When InGaP₂(001) contacted by Au₅Sn is calculated with r2SCAN, the energy per unit interface area is 0.28 J/m².
When 6H-SiC(0001) contacted by Y₅Sn₃ is calculated with r2SCAN, the energy per unit interface area is 1.77 J/m².
When AlGaN₂(0001) contacted by YRh is calculated with r2SCAN, the energy per unit interface area is 0.86 J/m².
When Ge(110) contacted by NiSb₂ is calculated with r2SCAN, the energy per unit interface area is 0.87 J/m².
We ran r2SCAN on ZnS(110) contacted by Ca and found that its energy per unit interface area is -5.70 J/m².
We ran r2SCAN on AlN(0001) contacted by PdCu₃ and found that its energy per unit interface area is 1.90 J/m².
When Au3In on AlSb(001) is calculated with r2SCAN, the energy per unit interface area is 0.24 J/m².
We ran r2SCAN on ZnTe(001) contacted by Rh and found that its energy per unit interface area is 0.93 J/m².
When AlAs(110) contacted by Sm is calculated with r2SCAN, the energy per unit interface area is -1.67 J/m².
We ran r2SCAN on Ge(001) contacted by Pt₇Cu and found that its energy per unit interface area is -1.02 J/m².
When Li on Ga2AsSb(001) is calculated with r2SCAN, the energy per unit interface area is -2.38 J/m².
When ScB2 on 3C-SiC(001) is calculated with r2SCAN, the energy per unit interface area is 2.41 J/m².